DFT results

According to r2SCAN+rVV10, Br$_{6}$NpSnTl (space group P$\bar{3}$1c) has an energy above hull (E$_{hull}$) of 74 meV per atom, a cohesive energy of 3.48 eV per atom, a calculated density of 5.11 g/cm3 and a formation energy per atom including spin-orbit coupling of -1.250 eV per atom. At the HSE06 hybrid DFT level, a complex of substitutional nitrogen on the oxygen site and substitutional nitrogen on the oxygen site in sapphire (aluminum oxide) shows a pairing energy for (N$_\text{O}$-N$_\text{O}$)$^{2+}$ formed from N$_\text{O}^{+}$ + N$_\text{O}^{+}$ (> 0 is attractive) of 2.88 eV, a pairing energy for (N$_\text{O}$-N$_\text{O}$)$^{+}$ formed from N$_\text{O}^{0}$ + N$_\text{O}^{+}$ (> 0 is attractive) of 2.04 eV, a pairing energy for (N$_\text{O}$-N$_\text{O}$)$^{0}$ formed from N$_\text{O}^{0}$ + N$_\text{O}^{0}$ (> 0 is attractive) of 0.98 eV, a pairing energy for (N$_\text{O}$-N$_\text{O}$)$^{-}$ formed from N$_\text{O}^{-}$ + N$_\text{O}^{0}$ (> 0 is attractive) of 0.32 eV and a pairing energy for (N$_\text{O}$-N$_\text{O}$)$^{2-}$ formed from N$_\text{O}^{-}$ + N$_\text{O}^{-}$ (> 0 is attractive) of -0.45 eV. According to r2SCAN meta-GGA, AlGaLaZn$_{2}$ (space group Imm2) (remark: without LO-TO splitting) has an ω$_{max}$(Γ) of 270 1/cm. According to r2SCAN with HSE06 band edges, the cadmium self-interstitial in Cd$_{3}$S$_{4}$Zn (space group P$\bar{4}$3m) (in the growth limit that most favours this defect) (remark: further charges may be stable) has a defect formation energy at the valence band maximum (q = 0) of 2.83 eV. At the r2SCAN+rVV10 level, C9H13Cl3N2O (space group P-1) shows an average QTAIM atomic volume of C of 8.8 Å^3, an average QTAIM atomic volume of H of 6.2 Å^3, an average QTAIM atomic volume of O of 16.4 Å^3, an average QTAIM atomic volume of N of 13.3 Å^3 and an average QTAIM atomic volume of Cl of 30.1 Å^3. According to r2SCAN meta-GGA, Co$_{3}$Ga$_{2}$Ge (space group Cmmm) has a total magnetic moment per atom of 0.32 μB per atom. According to r2SCAN shifted to the HSE06 gap, CdNd$_{6}$S$_{14}$Si$_{2}$ (space group P3) has a n$_{∞}$ of 2.52, an ε$_{∞}$ of 6.34, a refractive index n (λ = 589 nm) of 2.66, an optical anisotropy Δn in the long-wavelength limit of 0.000, a birefringence at a wavelength of 589 nm of 0.004 and a V-number of 13. According to r2SCAN+rVV10, the (1 1 2) AgBaCuSb$_{2}$ surface (space group P4/nmm) (outermost layer Cu, subsurface Sb) has a directionally averaged tensile surface stress of 0.4 N/m. According to DFT (PBEsol), TaV2Si6 (space group C222) has a wavenumber of the lowest-lying optical phonon at the Brillouin zone centre (negative if imaginary) of 134.8 1/cm, an electron-phonon coupling constant λ of 0.350 and a conduction-electron mean free path at 300 K of 5.281 nm. At the r2SCAN meta-GGA level, AsBiSb$_{2}$Sc$_{4}$ (space group P2/m) (1 GPa) shows a longest As–X distance (X = first-shell neighbor) of 2.818 Å and a ΔV/V of -1.347 %. According to r2SCAN meta-GGA, the (1 3 0) CSi$_{2}$V$_{4}$ surface (space group Pbam) (outermost layer V, subsurface V and V) has a directionally averaged tensile surface stress of 1.5 N/m. According to r2SCAN+rVV10, the Mg(0001)/β-YF3-type YF$_{3}$(010) interface (remark: this method failed a lab check: a work of adhesion's change between two substrates) has an interfacial work of separation of 0.28 J m-2, a metal–substrate work of adhesion W$_{a}$ (not exceeding 2σ_metal) of 0.28 J m-2 and a Young's contact angle of 126 deg.